Simulation summary

triclinic Na9Li4Fe3Zr3Ti5O27 (P1)
functional: r²SCAN
theoretical VBM–CBM gap: 1.44 eV

monoclinic IrGe2 (C2/m)
functional: r²SCAN
modulus of rigidity: 77.7 GPa
Young's modulus: 201 GPa
Poisson's ratio σ: 0.29
ρ: 11.4 g/cm³
bulk modulus under hydrostatic loading: 160 GPa
universal anisotropic index: 0.60